{"formula": "La2Y9Sc", "sg": "P4/mmm", "xc": "r²SCAN", "DOS(EF) [per eV per atom]": 0.85}
{"formula": "CrRh5Zn4", "sg": "P4/mmm", "xc": "r²SCAN", "DOS(EF) [per eV per atom]": 0.53}
{"formula": "Sc3Zr2Cu3", "sg": "Immm", "xc": "r²SCAN", "DOS(EF) [per eV per atom]": 0.82}
{"formula": "La4SnGeN", "sg": "Cmcm", "xc": "r²SCAN", "DOS(EF) [per eV per atom]": 0.50}
{"formula": "YScCu2Sn2", "sg": "P3m1", "xc": "r²SCAN", "DOS(EF) [per eV per atom]": 0.14}
{"formula": "Mg2AgSn", "sg": "P2_1/m", "xc": "r²SCAN", "DOS(EF) [per eV per atom]": 0.26}
{"formula": "LaAuAl2", "sg": "Cmcm", "xc": "r²SCAN", "DOS(EF) [per eV per atom]": 0.22}
{"formula": "HoNi4P2", "sg": "P4_2/mnm", "xc": "r²SCAN", "DOS(EF) [per eV per atom]": 0.70}
{"formula": "Hf4SiAs", "sg": "P4/mcc", "xc": "r²SCAN", "DOS(EF) [per eV per atom]": 0.33}
{"formula": "Ti4NbC3N2", "sg": "R-3m", "xc": "r²SCAN", "DOS(EF) [per eV per atom]": 0.29}
{"formula": "Ni2CoSe4", "sg": "P-1", "xc": "r²SCAN", "DOS(EF) [per eV per atom]": 0.40}
{"formula": "V3Mn2Al", "sg": "P4mm", "xc": "r²SCAN", "DOS(EF) [per eV per atom]": 0.65}
{"formula": "ordered Ta0.8Nb0.2Mo", "sg": "P4/mmm", "xc": "r²SCAN", "DOS(EF) [per eV per atom]": 0.59}
{"formula": "K2TlUTe4", "sg": "P2/m", "xc": "r²SCAN+rVV10", "DOS(EF) [per eV per atom]": 0.49}
{"formula": "YbZn2", "sg": "Imma", "xc": "r²SCAN", "DOS(EF) [per eV per atom]": 0.85}
{"formula": "Li2Cu2NpTe4", "sg": "C2/m", "xc": "r²SCAN+rVV10", "DOS(EF) [per eV per atom]": 0.30}
{"formula": "Ni2Rh2Ir5", "sg": "C2/m", "xc": "r²SCAN", "DOS(EF) [per eV per atom]": 1.05}
{"formula": "NiZn15", "sg": "P-6m2", "xc": "r²SCAN", "DOS(EF) [per eV per atom]": 0.16}
{"formula": "Zr3ZnAl2", "sg": "P4/mmm", "xc": "r²SCAN", "DOS(EF) [per eV per atom]": 0.93}
{"formula": "BaZn6Al2", "sg": "P4/mmm", "xc": "r²SCAN", "DOS(EF) [per eV per atom]": 0.31}
{"formula": "ScMgZn4", "sg": "F-43m", "xc": "r²SCAN", "DOS(EF) [per eV per atom]": 0.33}
{"formula": "W2Mn3Fe", "sg": "R-3m", "xc": "r²SCAN", "DOS(EF) [per eV per atom]": 0.73}
{"formula": "Zr3Ni6Si5", "sg": "Pmmn", "xc": "r²SCAN", "DOS(EF) [per eV per atom]": 0.47}
{"formula": "ThCr2Ge2", "sg": "I4/mmm", "xc": "r²SCAN", "DOS(EF) [per eV per atom]": 0.32}
{"formula": "Cu4AlSi", "sg": "Cmcm", "xc": "r²SCAN", "DOS(EF) [per eV per atom]": 0.27}
{"formula": "FeRh9Ir2", "sg": "P4/mmm", "xc": "r²SCAN", "DOS(EF) [per eV per atom]": 1.00}
{"formula": "Ba2Ag5Ga5", "sg": "Amm2", "xc": "r²SCAN", "DOS(EF) [per eV per atom]": 0.33}
{"formula": "Ce2NbReN6", "sg": "P2_1/c", "xc": "r²SCAN", "DOS(EF) [per eV per atom]": 0.53}
{"formula": "ScHf2Pt9", "sg": "P4/mmm", "xc": "r²SCAN", "DOS(EF) [per eV per atom]": 0.32}
{"formula": "Hf2CN", "sg": "P4/mmm", "xc": "r²SCAN", "DOS(EF) [per eV per atom]": 0.21}
{"formula": "La8CoRuIr2", "sg": "P2/m", "xc": "r²SCAN", "DOS(EF) [per eV per atom]": 0.73}
{"formula": "HgBiSb", "sg": "P2_1/m", "xc": "r²SCAN+rVV10", "DOS(EF) [per eV per atom]": 0.19}